DFT results

compound; space group; system; functional; remark; result
CaAgGaF6; P-31c, #163; -; r2SCAN; -; "field gradient Vzz (Ag) 2.33 ×10²¹ V/m²; field gradient's asymmetry (Ag) 0.00; field gradient Vzz (Ca) 3.32 ×10²¹ V/m²; field gradient's asymmetry (Ca) 0.00; quadrupole coupling size (Ca) 3.28 MHz; highest NQR line (Ca) 0.702 MHz"
CaTi5O11; Pnma, #62; conduction electrons; HSE06; -; "Seebeck coefficient at 900 K (doping 1e+18 per cm³) -785 μV/K; Seebeck coefficient at 900 K (doping 1e+19 per cm³) -587 μV/K; Seebeck coefficient at 900 K (doping 1e+20 per cm³) -389 μV/K; Seebeck coefficient at 900 K (doping 1e+21 per cm³) -193 μV/K"
CaSiAs2; I-42d, #122; -; G₀W₀@r²SCAN (with r²SCAN's spin-orbit coupling added); -; "theoretical least direct gap by G0W0 with spin-orbit coupling 2.33 eV; theoretical excess of the least direct gap over the band gap by G0W0 with spin-orbit coupling 0.47 eV"
ordered Cs0.5Li0.5LaSe2; Cmcm, #63; -; r²SCAN+rVV10; -; "electrons per atom (filled shells, Cs 5p) 6.0; band centre from the valence band top (filled shells, Cs 5p) -7.33 eV; electrons per atom (filled shells, La 5d) 1.8; electrons per atom (filled shells, La 4f) 0.2; band centre from the valence band top (filled shells, La 4f) -0.79 eV; electrons per atom (filled shells, Se 4p) 4.9"
Na3ErBr6; C2, #5; -; HSE06; 4f levels left out; theoretical band gap 5.76 eV
Ta2FePd9; P4/mmm; -; r2SCAN; -; formation energy -0.36 eV/atom
GaTeCl; Pnnm; Ga on Te's site, in the growth that favours it most; r²SCAN+rVV10 with HSE06 band edges; "further charges may be stable; From another starting structure this defect rearranged the whole cell, so a lower form exists, its energies are upper limits, and its levels may be wrong"; formation energy with Fermi level at valence band top (charge -3) 9.52 eV
YMnCl6; C2, #5; -; r²SCAN+U+rVV10; -; "energy above hull 41 meV/atom; density 2.84 g/cm³"